Calculated properties

NiAs-type iron(II) telluride; SevenNet-l3i5 (machine-learned potential); cell volume V (Z = 2): 73.88 Å³
ZnIn$_2$SnO$_6$ (space group Ibca); r2SCAN meta-GGA; volume of the unit cell: 990.4 Å³; number of atoms in the cell: 80
LiVPtZn (space group F$\bar{4}$3m); r2SCAN meta-GGA; volume of the unit cell: 213.0 Å³; number of formula units Z: 4; volume per atom: 13.31 Å³
HfSi$_2$O$_6$ (space group C222); DFT (PBE); volume of the conventional unit cell: 310.1 Å³; number of formula units Z: 2; volume per atom: 17.23 Å³
Mg$_{10}$GaAs (space group Amm2); SevenNet-l3i5 (machine-learned potential) (remark: doubtful: it relaxed to a cell whose proportions differ from the given one's by over 8%); cell volume (24 atoms): 521.3 Å³; volume per atom: 21.72 Å³
CsGe3P3 (space group Pmc21); DFT-LDA; volume of the unit cell: 364.0 Å³; number of atoms in the cell: 14
Ag2ZnSnS4 (space group I-42m); TM; unit cell volume (Z = 2): 360.5 Å³
BaYCuO3 (space group P2/c); r2SCAN meta-GGA; cell volume (Z = 4): 425.5 Å³
Ti$_3$Zn$_2$Ga (space group P4/mmm); AM05; conventional cell volume: 89.48 Å³; number of formula units Z: 1
RuSbS (space group P2$_1$/c); DFT (PBEsol); unit cell volume: 216.6 Å³; number of atoms in the cell: 12; volume per atom: 18.05 Å³
Bi$_3$Sb$_5$ (space group R3m); PET-OMAD-S (machine-learned potential); unit cell volume (hexagonal axes): 761.2 Å³; number of formula units Z: 3
YSc$_3$Se$_6$ (space group P2$_1$/m); r2SCAN meta-GGA; volume of the conventional unit cell (Z = 2): 475.6 Å³; volume per atom: 23.78 Å³
CdHg$_5$Te$_6$ (space group P31m); PET-OMAD-S (machine-learned potential); volume of the conventional unit cell: 414.7 Å³; number of formula units Z: 1
Ag$_2$OsBr$_6$ (space group R$\bar{3}$); r²SCAN+rVV10; volume of the conventional unit cell (hexagonal axes): 708.2 Å³; number of atoms in the cell: 27; volume per atom: 26.23 Å³
BiInS$_3$ (space group R3m); rev-vdW-DF2; volume of the conventional unit cell (hexagonal axes, 15 atoms): 394.5 Å³; volume per atom: 26.30 Å³
PdGaO2 (space group R-3m); r2SCAN meta-GGA; unit-cell volume (hexagonal axes): 135.4 Å³; number of formula units Z: 3; volume per atom: 11.28 Å³